When Ag(100)|NiO|NiO|NiO at +1.3% strain is calculated with PBE+U, the electronic work function φ is 3.64 eV, the E_ordering is 68.4 meV, the stress–thickness product σ_f·t_f is 1.43 N/m and the work of separation is 0.498 J m⁻². When MnO/MgO/Mo(100) is calculated with r2SCAN, the electronic work function φ is 2.36 eV, the E_ordering is 17.9 meV, the stress–thickness product σ_f·t_f is 4.94 N/m and the work of separation is 2.55 J m⁻².